ordered LiTa₀.₂₅Nb₀.₇₅O₃ in R3, W_Ta center
functional: r2SCAN with HSE06 band edges
remark: further charges may be stable
FWHM at 300 K of the luminescence from hole capture by a centre of charge 0: 0.51 eV

Hg₂P₂Se₆ in C2/c, O_Se center, 8f (0.21, 0.11, 0.16)
functional: r2SCAN+rVV10 with HSE06 band edges
FWHM at 300 K of the luminescence from hole capture by a centre of charge -2: 0.46 eV